| Compound | Theory | Result |
|---|---|---|
| ZrNI on Sb2Te3 | HSE06 with r²SCAN's spin-orbit shift | calculated bandgap of Sb2Te3 0.718 eV; calculated bandgap of ZrNI 1.17 eV |
| yttrium oxyiodide/phosphorene bilayer | HSE06 with r²SCAN's spin-orbit shift | calculated bandgap of phosphorene 1.55 eV; calculated bandgap of YOI 4.44 eV |
| hafnium disulfide/CdPSe3 bilayer | HSE06 with r²SCAN's spin-orbit shift | calculated bandgap of CdPSe3 2.368 eV; calculated bandgap of HfS2 2.007 eV |
| cadmium bromide/molybdenum ditelluride bilayer | HSE06 with r²SCAN's spin-orbit shift | calculated bandgap of MoTe2 1.37 eV; calculated bandgap of CdBr2 4.38 eV |